At the B3LYP level, tetragonal zinc silicon phosphide (space group P4̄m2, no. 115) shows a volume per atom of 19.7 Å³/atom.